Simulation summary

GaNa₄I₃Cl₂ (Cm)
functional: DFT-r2SCAN
cell volume V: 596.6 Å³
number of formula units Z: 2

Pt₄Ti₂HfSb₄ (Fmm2)
functional: DFT-PBEsol
remark: doubtful: it relaxed to a cell whose proportions differ from the given one's by over 8%
cell volume V: 946.8 Å³
number of formula units Z: 4

Li3Al2GaO6 (C2/m)
functional: PET-OMat-S (machine-learned potential)
cell volume V: 205.7 Å³
number of formula units Z: 2

Ga₂BaTe₄ (Cccm)
functional: DFT-HSE06
cell volume V: 1007 Å³
number of atoms in the cell: 28
volume per atom: 35.97 Å³

ZrMgSe₃ (P2₁/m)
functional: r2SCAN+rVV10
cell volume V (Z = 16): 1918 Å³

Fe₇As₆O₂₄ (P1̄)
functional: r2SCAN+U
cell volume V (37 atoms): 454.0 Å³
volume per atom: 12.27 Å³

Al₂CuPt₄Co (Amm2)
functional: DFT-r2SCAN
cell volume V (16 atoms): 220.5 Å³

low quartz (SiO₂)
functional: Vashishta (force field)
cell volume V: 113.2 Å³
number of formula units Z: 3